First-principles data

LuIn2Ga2N5 in Imm2; BEEF-vdW; cell volume V (Z = 2) 292.6 Å³; volume per atom 14.63 Å³